First-principles data

Compound & Space group & System & Functional & Remark & Result \\
\hline
amorphous Ge$_{0.49}$S$_{0.36}$Sb$_{0.15}$ & - & - & r2SCAN+rVV10 & a learned potential made the glass & density 4.38 g/cm³ \\
ScCrTaO$_6$ (scandium chromium tantalum oxide) & P4$_2$nm & - & r2SCAN+SOC & - & orbital moments (spins along c, Cr) -0.035 μB; orbital moments (spins along c, Ta) -0.003 μB; orbital moments (spins along a, Cr) -0.039 μB; orbital moments (spins along a, Ta) -0.004 μB \\
CaTe$_2$ (calcium telluride) & I4/mcm & p-type transport & HSE06+SOC & - & highest power factor over relaxation time (300 K) 3.2 ×10¹⁰ W/(m K² s); highest power factor over relaxation time (600 K) 9.0 ×10¹⁰ W/(m K² s); highest power factor over relaxation time (900 K) 16 ×10¹⁰ W/(m K² s) \\
LaMg14Ni & Amm2 & - & r²SCAN & - & states at the Fermi level 0.45 per eV per atom \\
Ta4Al2CN & P-3m1 & - & r²SCAN & - & calculated band gap 0.0 eV \\
NiPt$_6$Si$_2$ (nickel platinum silicide) & C2/m & - & r²SCAN & - & states at the Fermi level per eV per atom of its element (Ni 3d) 0.83; states at the Fermi level per eV per atom of its element (Pt 5d) 0.41; states at the Fermi level per eV per atom of its element (Si 3p) 0.14 \\
ZnAl$_{10}$O$_{16}$ (zinc aluminum oxide) & R3m & - & r2SCAN+SOC & - & valence spin splitting 0.00 meV; conduction spin splitting 0.00 meV \\
CdHg2Zn2Se5 & I-4m2 & +1% biaxial strain in the (001) plane & GGA-PBEsol & without LO-TO splitting & highest zone-center phonon 207 cm⁻¹ \\
Hf$_5$TiC$_2$N$_4$ & P-3m1 & neutral vacancy on the Hf sublattice (site 2 of 3), 36-atom cell, from the pure elements & PET-MAD-S 1.6 (machine-learned potential) & - & formation energy 2.0 eV \\
RbKIn2Br4 & P2/m & - & r2SCAN+rVV10 & - & distance to the next valence band 0.22 eV \\
intermetallic ZrPtAg & I4mm & on the lattice of TiPtAg & r²SCAN & - & lowest optical phonon at the zone centre (negative if imaginary) 155.0 cm⁻¹ \\
Ga(NH3)3F3 & P21/c & - & r2SCAN+rVV10 & - & energy above hull 0.0 meV/atom; cohesive energy 3.68 eV/atom; density 2.41 g/cm³ \\
Tl2Te3O7 & P-1 & - & r2SCANh & - & calculated least direct gap 3.82 eV; calculated band gap with spin-orbit coupling 3.63 eV; density 6.79 g/cm³; energy above competing phases -1 meV/atom \\
ScSnTe (scandium tin telluride) & P4/nmm & - & r²SCAN & - & lowest optical phonon at the zone centre (negative if imaginary) 38.10 cm⁻¹ \\
La4In3Ga & P4/mmm & - & r²SCAN & - & states at the Fermi level per eV per atom of its element (La 5d) 0.52; states at the Fermi level per eV per atom of its element (La 4f) 0.057; states at the Fermi level per eV per atom of its element (In 5s) 0.033; states at the Fermi level per eV per atom of its element (In 5p) 0.19; states at the Fermi level per eV per atom of its element (Ga 4s) 0.035; states at the Fermi level per eV per atom of its element (Ga 4p) 0.21 \\
CaBi$_2$HfO$_6$ (calcium bismuth hafnium oxide) & R3 & vacancy on the Ca sublattice, in the growth that favours it most & r2SCAN with HSE06 band edges & - & formation energy with Fermi level in mid gap 0.45 eV \\
pyrargyrite Ag3SbS3 & R3c & - & HSE06+SOC & - & undoped carriers of each sign (900 K) 8.1e+15 per cm³ \\
VCrRuGa & F-43m & - & r²SCAN & - & electrons per atom (filled shells, V 3d) 3.8; band centre from the Fermi level (filled shells, V 3d) -2.39 eV; electrons per atom (filled shells, Cr 3d) 5.1; band centre from the Fermi level (filled shells, Cr 3d) -2.42 eV; electrons per atom (filled shells, Ru 4d) 7.4; band centre from the Fermi level (filled shells, Ru 4d) -3.06 eV \\
Mo2TiTe6 & C2/m & on the lattice of Zr2TiTe6 & r2SCAN+rVV10 & without LO-TO splitting & highest zone-center phonon 263 cm⁻¹ \\
KHPO$_3$F & P2$_1$ & - & HSE & - & calculated band gap 7.2 eV \\
Rb$_2$ZnHgF$_6$ (rubidium zinc mercury fluoride) & Fm-3m & - & HSE & doubtful & hole mass (harmonic mean over directions) 0.932 m_e \\
amorphous silicon aluminum boron oxynitride (Al/(Si+Al+B) = 0.14, B/(Si+Al+B) = 0.08, N/(N+O) = 0.14) & - & - & r2SCAN+rVV10 & a learned potential made the glass & density 2.398 g/cm³; Young's modulus 86.776 GPa; mean coordination of the cations 3.936; mean bond length 1.646 Å; formation energy -2.636 eV/atom \\
C$_{24}$H$_{34}$O$_{14}$ & P-1 & - & r2SCAN+rVV10 & - & distance to the next valence band 0.01 eV \\
KPdF$_6$ (potassium palladium fluoride) & R-3m & -3.6% uniaxial strain along [1-100], other dimensions held & MACE-MPA-0 (machine-learned potential) & - & energy relative to the unstrained cell 1.218 meV/atom; uniaxial stress, positive in tension -0.671 GPa \\